Calculated properties

## AlGeSe (R-3m, no. 166), electrons
r2SCAN with spin–orbit coupling results
remark: The undoped crystal's own electrons and holes change the coefficient by 10 μV/K or more up to 10¹⁸ per cm³ at 900 K, and the second set's often at heavier doping and lower temperature too. Those values hang on the gap, and on giving electrons and holes the same relaxation time. r2SCAN usually makes a gap too narrow. HSE06 gives these bands a gap of 1.27 eV
highest power factor over relaxation time (300 K): 14 ×10¹⁰ W/(m K² s)
highest power factor over relaxation time (600 K): 39 ×10¹⁰ W/(m K² s)
highest power factor over relaxation time (900 K): 72 ×10¹⁰ W/(m K² s)

## KCu3Se2 (C2/m, no. 12), electrons
HSE06 with spin–orbit coupling results
highest power factor over relaxation time (300 K): 1.9 ×10¹⁰ W/(m K² s)
highest power factor over relaxation time (600 K): 5.4 ×10¹⁰ W/(m K² s)
highest power factor over relaxation time (900 K): 10 ×10¹⁰ W/(m K² s)

## ZnIn2SnP4 (I-42m), electrons
r2SCAN with spin–orbit coupling results
highest power factor over relaxation time (300 K): 4.0 ×10¹⁰ W/(m K² s)
highest power factor over relaxation time (600 K): 16 ×10¹⁰ W/(m K² s)
highest power factor over relaxation time (900 K): 38 ×10¹⁰ W/(m K² s)

## Ba(BF4)F (Pmn2_1, no. 31), electrons
r2SCAN with spin–orbit coupling results
highest power factor over relaxation time (with a coefficient of at least 100 microvolt per K, 300 K): 3.2 ×10¹⁰ W/(m K² s)
highest power factor over relaxation time (with a coefficient of at least 100 microvolt per K, 600 K): 8.7 ×10¹⁰ W/(m K² s)
highest power factor over relaxation time (with a coefficient of at least 100 microvolt per K, 900 K): 19 ×10¹⁰ W/(m K² s)